* Ag4Al7 (C2/m): r2SCAN (remark: metallic, and in good metals electrons carry most of the heat) K/μ 2.37, P-wave velocity VP 5.22 km s⁻¹, transverse elastic wave velocity vt 2.71 km s⁻¹, average sound speed v_avg 3.04 km s⁻¹, Debye temperature 356 K, minimum lattice thermal conductivity 0.92 W m-1 K-1
* Ag2In2S6Si (Cc): r2SCAN K/μ 2.17, P-wave velocity VP 3.77 km s⁻¹, transverse elastic wave velocity vt 2.01 km s⁻¹, average sound speed v_avg 2.25 km s⁻¹, Debye temperature 235 K, minimum lattice thermal conductivity 0.53 W m-1 K-1
* CaYFe2O6 (calcium yttrium iron oxide) (Pmn21): r2SCAN+U K/μ 2.01, P-wave velocity VP 7.44 km s⁻¹, transverse elastic wave velocity vt 4.07 km s⁻¹, average sound speed v_avg 4.54 km s⁻¹, Debye temperature 606 K, minimum lattice thermal conductivity 1.7 W m-1 K-1
* EuIr4B4 (europium iridium boride) (P42/n): r2SCAN (remark: metallic, and in good metals electrons carry most of the heat) K/μ 2.91, P-wave velocity VP 5.00 km s⁻¹, transverse elastic wave velocity vt 2.43 km s⁻¹, average sound speed v_avg 2.73 km s⁻¹, Debye temperature 346 K, minimum lattice thermal conductivity 1.0 W m-1 K-1
* Y3Ni19B10 (C2/m): r2SCAN (remark: metallic, and in good metals electrons carry most of the heat) K/μ 2.49, P-wave velocity VP 6.62 km s⁻¹, transverse elastic wave velocity vt 3.38 km s⁻¹, average sound speed v_avg 3.79 km s⁻¹, Debye temperature 522 K, minimum lattice thermal conductivity 1.6 W m-1 K-1
* RbAu(SeO4)2 (C2/m): r2SCAN K/μ 1.67, P-wave velocity VP 3.03 km s⁻¹, transverse elastic wave velocity vt 1.75 km s⁻¹, average sound speed v_avg 1.94 km s⁻¹, Debye temperature 231 K, minimum lattice thermal conductivity 0.58 W m-1 K-1
* FeIrPd (P4/nmm): r2SCAN (remark: metallic, and in good metals electrons carry most of the heat) K/μ 2.30, P-wave velocity VP 4.96 km s⁻¹, transverse elastic wave velocity vt 2.60 km s⁻¹, average sound speed v_avg 2.91 km s⁻¹, Debye temperature 361 K, minimum lattice thermal conductivity 0.98 W m-1 K-1
* C6H4HgN4S2 (C2/c): r2SCAN+rVV10 K/μ 1.87, P-wave velocity VP 2.98 km s⁻¹, transverse elastic wave velocity vt 1.67 km s⁻¹, average sound speed v_avg 1.85 km s⁻¹, Debye temperature 233 K, minimum lattice thermal conductivity 0.63 W m-1 K-1
* K2Ce2S5 (potassium cerium sulfide) (Cmce): r2SCAN+rVV10 K/μ 2.07, P-wave velocity VP 4.47 km s⁻¹, transverse elastic wave velocity vt 2.43 km s⁻¹, average sound speed v_avg 2.71 km s⁻¹, Debye temperature 276 K, minimum lattice thermal conductivity 0.61 W m-1 K-1
* La6FeSn2S14 (lanthanum iron tin sulfide) (P3): r2SCAN K/μ 2.55, P-wave velocity VP 4.37 km s⁻¹, transverse elastic wave velocity vt 2.22 km s⁻¹, average sound speed v_avg 2.49 km s⁻¹, Debye temperature 255 K, minimum lattice thermal conductivity 0.58 W m-1 K-1
* ZnPt2O6 (zinc platinum oxide) (P-31m): r2SCAN (remark: metallic, and in good metals electrons carry most of the heat) K/μ 2.90, P-wave velocity VP 4.95 km s⁻¹, transverse elastic wave velocity vt 2.41 km s⁻¹, average sound speed v_avg 2.70 km s⁻¹, Debye temperature 362 K, minimum lattice thermal conductivity 1.1 W m-1 K-1
* YAuO2 (yttrium gold oxide) (R-3m): r2SCAN K/μ 4.42, P-wave velocity VP 4.52 km s⁻¹, transverse elastic wave velocity vt 1.88 km s⁻¹, average sound speed v_avg 2.13 km s⁻¹, Debye temperature 249 K, minimum lattice thermal conductivity 0.71 W m-1 K-1